Computed values

When intermetallic PtAu2In [P4/mmm, tetragonal] is calculated with DFT-LDA, the unit cell volume is 67.39 Å³, the number of atoms in the cell is 4 and the volume per atom is 16.85 Å³. We ran r²SCAN+rVV10 on rubidium thallium chloride (Rb3Tl2Cl5) [P4/mmm, tetragonal] and found that its unit cell volume (10 atoms) is 285.0 Å³ and its volume per atom is 28.50 Å³. When Mg6S5Te [C222, orthorhombic] is calculated with hybrid DFT (HSE06), the unit cell volume is 582.5 Å³, the number of formula units Z is 2 and the volume per atom is 24.27 Å³. We ran PET-MAD-S 1.6+D3(BJ) (machine-learned potential) on MgHgS2 [P-4m2] and found that its unit cell volume is 95.76 Å³ and its number of formula units Z is 1.